compound & symmetry & theory & result \\
\hline
GaSm & Cmcm & r²SCAN & net magnetisation without the 4f contribution 0.29 μB per formula unit; non-4f contribution to the magnetisation 0.066 T; percent spin polarization at the Fermi level excluding 4f moments 36 \\
MnHoCsCl6 & P312, No. 149 & r²SCAN+U+rVV10 & net magnetisation without the 4f contribution 5 μB per formula unit; non-4f contribution to the magnetisation 0.20 T \\
CuTm2B4O10 & P21/c, No. 14 & r²SCAN+U & net magnetisation without the 4f contribution 1 μB per formula unit; non-4f contribution to the magnetisation 0.078 T \\
Nd6IrBr10 & P-1 & r²SCAN+rVV10 & net magnetisation without the 4f contribution 1 μB per formula unit; non-4f contribution to the magnetisation 0.020 T \\
ErCrO4 & I41/a & r²SCAN+U & net magnetisation without the 4f contribution 0.00 μB per formula unit \\
CoDy2BaO5 & Immm, No. 71 & r²SCAN+U & net magnetisation without the 4f contribution 0.00 μB per formula unit \\
CuEr2B4O10 & P21/c, No. 14 & r²SCAN+U & net magnetisation without the 4f contribution 1 μB per formula unit; non-4f contribution to the magnetisation 0.077 T \\
IrSm$_3$O$_7$ & Pm & r²SCAN & net magnetisation without the 4f contribution 0.00 μB per formula unit \\